{"compound": "PdAgC2", "space_group": "R-3m", "method": "r2SCAN meta-GGA", "volume of the conventional unit cell (hexagonal axes, 12 atoms) [Å³]": 152.3}
{"compound": "Cs4KCuO2Te", "space_group": "P4/mmm", "method": "r2SCAN meta-GGA", "volume of the conventional unit cell [Å³]": 326.2, "number of atoms in the cell": 9, "volume per atom [Å³]": 36.24}
{"compound": "W2Mo2GeSi7", "space_group": "P4mm", "method": "SOGGA11", "volume of the conventional unit cell [Å³]": 168.3, "number of atoms in the cell": 12}
{"compound": "CoSc7Cl12", "space_group": "R-3", "method": "r2SCAN meta-GGA", "volume of the conventional unit cell (hexagonal axes, Z = 3) [Å³]": 1402, "volume per atom [Å³]": 23.37}
{"compound": "Y2Rh3AuHg2", "space_group": "Cmmm", "method": "r²SCAN+rVV10", "volume of the conventional unit cell (Z = 2) [Å³]": 289.1}
{"compound": "scheelite-type CaMoO4", "method": "vdW-DF3-opt2", "volume of the conventional unit cell [Å³]": 309.1, "number of atoms in the cell": 24}
{"compound": "GaSn", "space_group": "P-6m2", "method": "r2SCAN meta-GGA", "volume of the conventional unit cell [Å³]": 138.6, "number of atoms in the cell": 6, "volume per atom [Å³]": 23.10}
{"compound": "Mg2Zr3O8", "space_group": "P63mc", "method": "r²SCANh", "volume of the conventional unit cell (26 atoms) [Å³]": 324.7, "volume per atom [Å³]": 12.49}
{"compound": "YSc2Ga2N5", "space_group": "I4/mmm", "method": "PET-OMat-S (machine-learned potential)", "volume of the conventional unit cell [Å³]": 235.8, "number of formula units Z": 2}
{"compound": "W2IrRu", "space_group": "Cmmm", "method": "r2SCAN meta-GGA", "volume of the conventional unit cell [Å³]": 119.0, "number of formula units Z": 2}
{"compound": "Ra2Cu(OH)6", "space_group": "P21/c", "method": "r2SCAN meta-GGA", "volume of the conventional unit cell (30 atoms) [Å³]": 348.3}
{"compound": "wurtzite GaSb", "space_group": "P63mc", "method": "r2SCAN meta-GGA", "volume of the conventional unit cell [Å³]": 114.8, "number of atoms in the cell": 4}
{"compound": "Nb3WPt2Al6", "space_group": "R3m", "method": "MACE-MPA-0 (machine-learned potential)", "volume of the conventional unit cell (hexagonal axes, Z = 3) [Å³]": 552.3}
{"compound": "NaF2", "space_group": "P-1", "method": "r²SCAN+rVV10", "volume of the conventional unit cell [Å³]": 229.5, "number of formula units Z": 6, "volume per atom [Å³]": 12.75}
{"compound": "TbRe2SiC", "space_group": "Cmcm", "method": "r2SCAN meta-GGA", "volume of the conventional unit cell [Å³]": 310.2, "number of atoms in the cell": 20}
{"compound": "Sn3GeTe4", "space_group": "R3m", "method": "PET-OMAD-S (machine-learned potential)", "volume of the conventional unit cell (hexagonal axes) [Å³]": 722.4, "number of formula units Z": 3, "volume per atom [Å³]": 30.10}
{"compound": "Ca4Pt2Pd", "space_group": "R-3m", "method": "HISS+SOC", "volume of the conventional unit cell (hexagonal axes, Z = 3) [Å³]": 514.4, "volume per atom [Å³]": 24.50}
{"compound": "SrMnPb", "space_group": "P4/nmm", "method": "SevenNet-0 (machine-learned potential)", "remark": "not the ground state", "volume of the conventional unit cell [Å³]": 176.4, "number of atoms in the cell": 6}
{"compound": "Au2TiAl", "space_group": "Fm-3m", "method": "r2SCAN meta-GGA", "volume of the conventional unit cell (16 atoms) [Å³]": 263.5}
{"compound": "NaAg2", "space_group": "Fd-3m", "method": "DFT-LDA", "volume of the conventional unit cell [Å³]": 459.6, "number of formula units Z": 8}
{"compound": "InSn4S5", "space_group": "I4/m", "method": "r2SCAN meta-GGA", "volume of the conventional unit cell (20 atoms) [Å³]": 483.6}
{"compound": "Mo3SnS4Se4", "space_group": "Pmm2", "method": "vdW-DF-cx", "volume of the conventional unit cell [Å³]": 249.3, "number of atoms in the cell": 12, "volume per atom [Å³]": 20.77}
{"compound": "Ta2MnIn", "space_group": "P4/mmm", "method": "PET-OMat-S (machine-learned potential)", "volume of the conventional unit cell (4 atoms) [Å³]": 69.02}
{"compound": "antifluorite Ag2Te", "space_group": "Fm-3m", "method": "DFT-LDA", "volume of the conventional unit cell (12 atoms) [Å³]": 278.5}